crystal, symmetry, theory, result
rubidium hexafluorotantalate(V), R-3m, PET-MAD-S 1.6 (machine-learned potential), cell volume V (hexagonal axes) 417.5 Å³; number of formula units Z 3; volume per atom 17.40 Å³
WBiBaNaO6, F-43m, DFT (PBEsol), cell volume V 602.8 Å³; number of atoms in the cell 40
lutetium orthoborate, Pnma, DFT (r2SCAN), cell volume V (Z = 4) 204.8 Å³
Pd5AuC2, C2, DFT (r2SCAN), cell volume V (16 atoms) 216.7 Å³; volume per atom 13.54 Å³
TcTa3, P4/mmm, DFT (r2SCAN), cell volume V 67.80 Å³; number of atoms in the cell 4
CoPtIrTi, Pmmm, optB88-vdW, cell volume V (Z = 1) 55.21 Å³
Cs3NiO3, P21/c, r2SCAN+U, cell volume V 1323 Å³; number of atoms in the cell 56
RuNi2Cu, P4/mmm, DFT (PBEsol), cell volume V (4 atoms) 45.48 Å³